DFT results

We ran r2SCAN on the barium zinc tantalum oxide Ba3ZnTa2O9 (space group P-3m1) and found that its unit cell volume (15 atoms) is 206.1 Å³.

We ran r2SCAN on the silver magnesium indium sulfide AgMg2InS4 (space group Cm) and found that its unit-cell volume is 376.5 Å³ and its number of atoms in the cell is 16.

We ran HSE06 on Mn5GeO12 (space group Cmmm) and found that its unit cell volume is 328.7 Å³, its number of atoms in the cell is 36 and its volume per atom is 9.130 Å³.

When Na2SnCl6 (space group P-31m) is calculated with SevenNet-0 (machine-learned potential), the unit cell volume is 240.7 Å³ and the number of atoms in the cell is 9.

We ran PBEsol on CoPt2Ni intermetallic (space group R-3m) and found that its cell volume V (hexagonal axes) is 156.2 Å³ and its number of formula units Z is 3.

When MgRhPtAu (space group Pmmm) is calculated with r2SCAN, the conventional cell volume (4 atoms) is 61.80 Å³.

We ran LDA on In5AlAsSb5 (space group P1) and found that its volume of the conventional unit cell (12 atoms) is 381.5 Å³ and its volume per atom is 31.79 Å³.

We ran mBEEF on Ag2AlBSe4 (space group I-4) and found that its unit cell volume is 351.3 Å³, its number of formula units Z is 2 and its volume per atom is 21.96 Å³.

When 3R-AgFeO2 is calculated with r2SCAN+U, the unit cell volume (hexagonal axes, Z = 3) is 149.9 Å³.

We ran r2SCAN+rVV10 on alpha-KYbW2O8 and found that its cell volume V is 610.1 Å³ and its number of formula units Z is 4.

We ran r2SCAN on La2Pd2In intermetallic (space group P4/mbm) and found that its conventional cell volume (Z = 2) is 248.7 Å³.

When cubic SrTiO3 (space group Pm-3m) is calculated with SCAN, the unit-cell volume (5 atoms) is 59.81 Å³ and the volume per atom is 11.96 Å³.